DFT results

## TiNb3Ga4 [Pmn21]
r²SCAN results
V_zz at the Ti nucleus: 3.96 ×10²¹ V/m²
asymmetry parameter η of the Ti EFG tensor: 0.63
Ti quadrupolar coupling magnitude: 23.6 MHz
frequency of the uppermost Ti NQR line: 4.85 MHz

## CoPt(001) [P4/mmm]/NiO(100) [Fm-3m] stack
r2SCAN+rVV10 results
remark: this method failed a lab check: work of separation
work of separation: 2.00 J/m^2

## Mg2Ag4Sn [Immm]
r²SCAN results
elastic stiffness constant C11: 65.7 GPa
elastic stiffness constant C12: 57.0 GPa
elastic stiffness constant C13: 66.5 GPa
elastic stiffness constant C22: 124 GPa
elastic stiffness constant C23: 44.6 GPa
elastic stiffness constant C33: 114 GPa

## Sc2PdAu [Fm-3m]
r²SCAN results
partial DOS of Sc 3d states at E_F per eV and Sc atom: 0.77
partial DOS of Pd 4d states at E_F per eV and Pd atom: 0.21
partial DOS of Au 5d states at E_F per eV and Au atom: 0.11

## MnCoGe [P-62m]
r²SCAN results
D(E_F): 0.27 per eV per atom

## ordered In0.5Ga1.5NSb [R3m], (11-20) facet, 3.8-Å-thick slab
HSE06 results
theoretical minimum direct energy gap: 2.118 eV

## ordered W0.5Mo0.5Ru2Cu [Amm2]
LDA results
remark: doubtful: it includes the strain energy of another functional's geometry
E_f: 0.11 eV atom⁻¹

## NaC6 [R3m]
r²SCAN results
bulk modulus B_0: 117 GPa

## Zr4CoP [P4/mcc]
r2SCAN + SOC results
Zr orbital moment for magnetization along the a axis: -0.002 μB
Co orbital moment for magnetization along the a axis: 0.019 μB

## Cu2ZnGeTe2S2 [Pmn21], (230) surface
r²SCAN results
remark: perhaps lowered by a distortion
specific surface energy: 0.28 J/m^2

## ordered Sc0.5Al0.5N [Pna21]
r²SCAN results
modulus of elasticity in shear: 67 GPa
Young's modulus: 177 GPa

## Ti4CO5 [C2/m], wavelength: 633, thickness: 10
GGA-PBEsol results
CIELAB yellow-blue coordinate b*: -8
chroma in the L*a*b* color space: 9
planar-surface α_s: 65 %
luminous transmittance in daylight (10 nm film): 67 %
photon-energy span of the hyperbolic band: 0.00 eV
difference in reflectivity between polarization directions at a wavelength of 633 nm: 9 points